Calculated properties

compound	system	method	remark	ionization potential [eV]
Ni2SeS3	Te substituting for Se in a sheet, 1 in 6	r²SCAN	doubtful	5.52